DFT results

LDA run on CoAg [P-3m1, No. 164], gold incorporated on the silver sublattice (AuAg) (site 3 of 3), 16.7% Au-doped finished: density of states within about 0.4 eV of the Fermi level = 0.872 states/eV per atom, spin polarisation near the Fermi level = -54.37 %, net spin moment of the cell = 9.431 μB, largest spin moment on one atom = 1.635 μB
PBEsol run on ordered Zr0.375Ti0.625Si [Pm, No. 6] finished: density of states within about 0.4 eV of the Fermi level = 0.377 states/eV per atom